Calculated properties

With r²SCAN+rVV10, we obtain for C10H12ClNO (P-1) an energy above the hull (EAH) of 180 meV atom⁻¹, a cohesive energy E$_{c}$ of 4.76 eV/atom and a D$_{calc}$ of 1.43 g/cm3. Calculations on Al$_{15}$Ge$_{16}$O$_{45}$(BO$_{3}$) (#143) with r²SCAN yield a rigidity modulus of 73 GPa and a Young's modulus (Y) of 187 GPa.